Calculations on triclinic potassium plutonium tin fluoride (KPuSn2F8) [P-1] with r²SCAN+U yield a volume of 18.0 Å³ per atom.